Calculated properties

Ag5Cr2F12 (P-1), double counting: following, bands: pbesol, kelvin: 600
functional: PBEsol+DMFT at 600 K
relative spectral weight of the magnetic ions at the poorer edge of that gap: 0.00 %